* tetragonal Ag3Ti (space group No. 129): DFT (r2SCAN) hyperbolic window width 0.00 eV, mean ε2 over 800–2500 nm (interband only, no Drude term) 41
* orthorhombic Al5CaIr2 (space group No. 71): DFT (r2SCAN) hyperbolic window width 0.00 eV, mean ε2 over 800–2500 nm (interband only, no Drude term) 40
* orthorhombic InLa2Pt9 (space group No. 65): DFT (r2SCAN) hyperbolic window width 0.00 eV, mean ε2 over 800–2500 nm (interband only, no Drude term) 47
* hexagonal ordered Ba0.5Sr0.5Pd2Sn (space group No. 187): DFT (r2SCAN) hyperbolic window width 0.55 eV, mean ε2 over 800–2500 nm (interband only, no Drude term) 7.5
* rhombohedral LaSe2Sr (space group No. 166): r2SCAN+rVV10 hyperbolic window width 0.00 eV, mean ε2 over 800–2500 nm (interband only, no Drude term) 3.1
* rhombohedral Ca2Ni5Zn12 (space group No. 166): DFT (r2SCAN) hyperbolic window width 0.00 eV, mean ε2 over 800–2500 nm (interband only, no Drude term) 49
* hexagonal InS8Ta4 (space group No. 194): DFT (r2SCAN) hyperbolic window width 0.61 eV, mean ε2 over 800–2500 nm (interband only, no Drude term) 3.7
* monoclinic AgAl5Ga6 (space group No. 12): DFT (r2SCAN) hyperbolic window width 0.00 eV, mean ε2 over 800–2500 nm (interband only, no Drude term) 77
* rhombohedral Ni3RuY2 (space group No. 166): DFT (r2SCAN) hyperbolic window width 0.00 eV, mean ε2 over 800–2500 nm (interband only, no Drude term) 53
* orthorhombic Au3Cs4Tl (space group No. 25): DFT (r2SCAN) hyperbolic window width 0.42 eV, mean ε2 over 800–2500 nm (interband only, no Drude term) 6.3
* orthorhombic Ca3Pd2Zn3 (space group No. 63): DFT (r2SCAN) hyperbolic window width 0.00 eV, mean ε2 over 800–2500 nm (interband only, no Drude term) 42
* LaYAu2Ga2 (space group P-3m1): DFT (r2SCAN) hyperbolic window width 0.00 eV, mean ε2 over 800–2500 nm (interband only, no Drude term) 30
* monoclinic Au7Ga2In2 (space group No. 12): DFT (r2SCAN) hyperbolic window width 0.00 eV, mean ε2 over 800–2500 nm (interband only, no Drude term) 65
* tetragonal ordered SrPd2As0.5P1.5 (space group No. 115): DFT (r2SCAN) hyperbolic window width 0.00 eV, mean ε2 over 800–2500 nm (interband only, no Drude term) 37
* rhombohedral O12Po3Rb2Ta (space group No. 166): DFT (r2SCAN) hyperbolic window width 0.00 eV, mean ε2 over 800–2500 nm (interband only, no Drude term) 2.4
* tetragonal ordered Zr0.5Ti1.5Mo (space group No. 123): DFT (r2SCAN) hyperbolic window width 0.00 eV, mean ε2 over 800–2500 nm (interband only, no Drude term) 53
* Ta3Nb2Mo2 (space group R-3m): DFT (r2SCAN) hyperbolic window width 0.00 eV, mean ε2 over 800–2500 nm (interband only, no Drude term) 39
* monoclinic Sn5Sr5Zn2 (space group No. 12): DFT (r2SCAN) hyperbolic window width 0.59 eV, mean ε2 over 800–2500 nm (interband only, no Drude term) 27
* Nb14PdPt (space group Cmmm): DFT (r2SCAN) hyperbolic window width 0.00 eV, mean ε2 over 800–2500 nm (interband only, no Drude term) 71
* Ca2AgZn (space group P4/mmm): DFT (r2SCAN) hyperbolic window width 0.00 eV, mean ε2 over 800–2500 nm (interband only, no Drude term) 6.7
* rhombohedral CuPdYZn (space group No. 160): DFT (r2SCAN) hyperbolic window width 0.00 eV, mean ε2 over 800–2500 nm (interband only, no Drude term) 26
* orthorhombic In5Mg2Rh (space group No. 63): DFT (r2SCAN) hyperbolic window width 0.00 eV, mean ε2 over 800–2500 nm (interband only, no Drude term) 66
* orthorhombic Mg3Rh4Sn4 (space group No. 71): DFT (r2SCAN) hyperbolic window width 0.00 eV, mean ε2 over 800–2500 nm (interband only, no Drude term) 39
* Ca2Zn3Ga2 (space group C2/m): DFT (r2SCAN) hyperbolic window width 0.00 eV, mean ε2 over 800–2500 nm (interband only, no Drude term) 36